At the r2SCAN level, a self-trapped hole in Ga2Si2O7 in P21/c shows a self-trapping energy EST of 1.10 eV, an Et − Ev of 2.64 eV and a lattice distortion energy of 1.54 eV.

At the r2SCAN level, a self-trapped electron polaron in Ba2InGaO5 in Imma (remark: no self-trapped carrier was found) shows a self-trapping energy EST of 0.00 eV.

At the r²SCAN+rVV10 level, a self-trapped electron polaron in Sb2Te2S in R-3m (remark: no self-trapped carrier was found) shows a self-trapping energy EST of 0.00 eV.

At the r2SCAN level, hole self-trapping in PtSnSe in Pca2_1 (remark: no self-trapped carrier was found) shows a self-trapping energy EST of 0.00 eV.

According to r²SCAN+rVV10, a self-trapped electron polaron in CuC2N3 in Cmcm (remark: no self-trapped carrier was found) has a self-trapping energy EST of 0.00 eV.

According to r2SCAN, hole self-trapping in NaCaSiO3(OH) in P2_1 has a self-trapping energy EST of 1.17 eV, an Et − Ev of 2.82 eV and a lattice distortion energy of 1.65 eV.

According to r2SCAN, hole self-trapping in perovskite YScO3 has a self-trapping energy EST of 0.47 eV, an Et − Ev of 1.83 eV and a lattice distortion energy of 1.36 eV.

According to r2SCAN, hole self-trapping in BaZn2(AsO4)2 in P2_1/c has a self-trapping energy EST of 0.83 eV, an Et − Ev of 2.07 eV and a lattice distortion energy of 1.24 eV.

According to r2SCAN, hole self-trapping in SrTiO3 in Imma (remark: By its imaginary polar vibration the perfect crystal would distort at 0 K, and these numbers are for the undistorted form) has a self-trapping energy EST of 0.17 eV, an Et − Ev of 0.90 eV and a lattice distortion energy of 0.73 eV.

According to r²SCAN+rVV10, a self-trapped electron polaron in Na3Tm2InSe6 in C2/m (remark: no self-trapped carrier was found) has a self-trapping energy EST of 0.00 eV.

According to r2SCAN, a self-trapped electron polaron in RbZn2(HPO4)(PO4) in P-1 has a self-trapping energy EST of 0.25 eV, an Ec − Et of 2.48 eV and a lattice distortion energy of 2.23 eV.

According to r2SCAN, a self-trapped electron polaron in SrMoO4 in P2_1/c has a self-trapping energy EST of 1.10 eV, an Ec − Et of 2.34 eV, a lattice distortion energy of 1.24 eV and a hopping barrier of 0.45 eV.